{"compound": "Mn2Fe3Ni3 intermetallic", "space_group": "Pmm2", "method": "PBEsol", "remark": "doubtful", "net magnetisation per formula unit [Bohr magnetons]": 5.38}
{"compound": "Cu3NCl2I", "space_group": "Pm", "method": "HSE06", "remark": "another spin order may be lower", "net magnetic moment [μB/formula unit]": 1.4}